Simulation summary

- RaPbSO6 [P312]: r2SCAN static dielectric constant 15
- Ba12Cl5F19 [P-62m]: r2SCAN static dielectric constant 10
- Mg2NaAlSe4 [I-42m]: PBEsol static dielectric constant 7
- delafossite AgScO2: r2SCAN static dielectric constant 12
- Sr2AlWO6 [I4/mmm]: r²SCAN+U and HSE06 static dielectric constant 22
- SrAu2(SO4)4 [Fddd]: r2SCAN static dielectric constant 6
- Mg2FeNbO6 [R3]: r²SCAN+U and HSE06 static dielectric constant 21
- Mg2ZnBN3 [P63/mmc]: PBEsol (remark: doubtful) static dielectric constant 9